1. Ba1 Cu1 Ir1 Ni1 [R3m, rhombohedral], (0001)-plane biaxial strain: +1.6%: r2SCAN frequency of the lowest Γ-point optical mode (negative values denote imaginary frequencies) 44.41 cm^-1
2. Ca3 Ge8 Ni2 [Cmmm, orthorhombic]: r2SCAN calculated bandgap 0.00 eV
3. Fe2 Mo1 Si1 [P4/mmm, tetragonal]: r2SCAN EFG Vzz (Si) -2.32 ×10²¹ V/m², η of the EFG at Si 0.00
4. HfSiO4, S migration by the vacancy mechanism, zircon-type, on O's site, paired with a vacancy of O, charge 0: HSE06 (remark: At the highest saddle the closed shell isn't the lowest electronic state; this method missed its lab check) migration energy for three-dimensional diffusion 4.29 eV
5. La3 Mo1 O7 [Pmn21, orthorhombic], molybdenum 3d core state, reference: molybdenum, in space group 229: r2SCAN initial-state contribution to the core-level shift 2.30 eV
6. Yb(OH)2Cl [Pnma]: r²SCAN+rVV10 hole effective density of states (Nv) at 300 K 1.2e+20 per cm³, VB1–VB2 splitting in the spin channel of the VBM 0.00 eV
7. SrCu2GeSe4 [Ama2], electrons: r²SCAN + spin-orbit coupling (remark: The undoped crystal's own electrons and holes change the coefficient by 10 μV/K or more up to 10¹⁸ per cm³ at 900 K, and the second set's often at heavier doping and lower temperature too. Those values hang on the gap, and on giving electrons and holes the same relaxation time. r2SCAN usually makes a gap too narrow. HSE06 gives these bands a gap of 1.70 eV) thermoelectric power at 900 K and a carrier density of 1e+18 cm⁻³ -448 μV/K, thermoelectric power at 900 K and a carrier density of 1e+19 cm⁻³ -444 μV/K, thermoelectric power at 900 K and a carrier density of 1e+20 cm⁻³ -254 μV/K, thermoelectric power at 900 K and a carrier density of 1e+21 cm⁻³ -81 μV/K
8. As2 Mn1 Ti1 [P-3m1, trigonal], (10-10) surface: r2SCAN E_vac − EF 4.98 eV
9. Ag1 Au3 Hf2 [P4mm, tetragonal]: r2SCAN η of the EFG at Ag 0.00
10. Ir2 Mn1 Ta1 [P4/mmm, tetragonal], parallel spin alignment: BLYP calculated bandgap 0.00 eV
11. a-SiO2 with an Al3W overlayer: r²SCAN with HSE06 band edges (remark: a learned potential made the glass; doubtful) p-SBH 5.232 eV
12. Nb1 Ta6 [R-3, rhombohedral]: r2SCAN reflectance (λ = 450 nm) 43 %, reflectance (λ = 550 nm) 37 %, reflectance (λ = 633 nm) 53 %, reflectance (λ = 650 nm) 59 %
13. Nb1 Pd7 [I4/mmm, tetragonal]: r2SCAN mean atomic volume 15.1 Å³/atom
14. Bi2 Ca2 O7 [Imma, orthorhombic]: r2SCAN 11 component of the elastic stiffness tensor in Voigt notation 238 GPa, 12 component of the elastic stiffness tensor in Voigt notation 85.3 GPa, 13 component of the elastic stiffness tensor in Voigt notation 67.6 GPa, 22 component of the elastic stiffness tensor in Voigt notation 202 GPa, 23 component of the elastic stiffness tensor in Voigt notation 75.6 GPa, 33 component of the elastic stiffness tensor in Voigt notation 201 GPa
15. Ir2 Sc1 Sn2 [Pmmn, orthorhombic]: r2SCAN heat of formation -0.66 eV/atom
16. La2O3 (lanthana) [Pbcn, orthorhombic]: derived from the RPA on formation and cohesion (on r²SCAN's orbitals) RPA formation energy per O atom -5.90 eV
17. Ag2 Ba1 In4 Rh1 [R-3m, rhombohedral]: r2SCAN CIELAB lightness 75, CIE 1976 a* coordinate 5, CIE b* 4, C* value in CIELAB color space 6
18. Cu1 O8 Pt1 Ru2 [Immm, orthorhombic]: PBEsol mean atomic volume 10.3 Å³/atom
19. Cu1 Nb1 O3 [R3c, rhombohedral]: r²SCAN+U ρ 6.08 g/cm³
20. NdCrO4 [I41/amd]: r²SCAN+U ρ 5.02 g/cm³, E_compound − E_competing phases -3 meV per atom
21. Al1 Fe7 Zn1 Zr3 [R3m, rhombohedral]: r2SCAN Al 3p orbital occupancy per atom 2.5, EF-referenced center of mass of the occupied Al 3p partial DOS -3.30 eV
22. Lu1 O4 W1 [P2/c, monoclinic], temperature: 600 K: r²SCAN+U 50% thermal conductivity accumulation frequency at 100 nm grain size 75 cm^-1, 90% thermal conductivity accumulation frequency at 100 nm grain size 423 cm^-1
23. Cu3N [Pm-3m], Pt substituting for Cu, 1 in 24: r2SCAN unit cell dimension a 3.801 Å, mean distance between the dopant and its 2 nearest neighbours 2.011 Å, ΔV_atom/V_atom 0.978 %
24. Ca1 Cu4 Ge4 Hf1 Y1 [Imm2, orthorhombic]: r2SCAN incompressibility 107 GPa
25. MnFe4Al3 [P4/mmm]: r2SCAN reflectance (λ = 450 nm) 51 %, reflectance (λ = 550 nm) 55 %, reflectance (λ = 633 nm) 56 %, reflectance (λ = 650 nm) 56 %
26. Ba4SbPO [I4mm]: HSE06 + spin-orbit coupling a-axis Seebeck coefficient αa (undoped, T = 600 K) -167 μV/K, a-axis Seebeck coefficient αa (undoped, T = 900 K) -168 μV/K, c-axis Seebeck coefficient αc (undoped, T = 600 K) -304 μV/K, c-axis Seebeck coefficient αc (undoped, T = 900 K) -245 μV/K
27. Al1 Ga1 O7 Zn4 [P63/mmc, hexagonal], (0001)-plane biaxial strain: -3%: CHGNet 0.3.0+D3(BJ) (machine-learned potential) strain energy 20.32 meV per atom, ⟨σ∥⟩ (tension positive) -10.20 GPa
28. SrVO3 [P4/mbm]: r²SCAN+U net magnetic moment μ 0.00 Bohr magnetons per atom
29. Chevrel-phase NaMo6Se8: r2SCAN ε″ (interband, 0.5 eV) 19, ε″ (interband, 0.75 eV) 12, ε″ (interband, 1 eV) 6.4, ε″ (interband, 1.25 eV) 4.5, ε″ (interband, 1.5 eV) 2.9, ε″ (interband, 2 eV) 5.5
30. Nb1 O6 Sb1 Ti1 [P-1, triclinic]: r2SCAN 45 component of the elastic stiffness tensor in Voigt notation 0.2 GPa, 46 component of the elastic stiffness tensor in Voigt notation -0.4 GPa, 56 component of the elastic stiffness tensor in Voigt notation 3.0 GPa
31. Fe1 Ir2 [C2/m, monoclinic]: r2SCAN closest Ir–Ir contact distance 2.62 Å, Fe–Ir nearest-neighbor distance 2.64 Å
32. Cu1 N2 P1 [I-42d, tetragonal]: a thermal average over PBEsol's bands (fitted to HSE06's, with spin-orbit coupling) n-type conductivity effective mass 0.39 m₀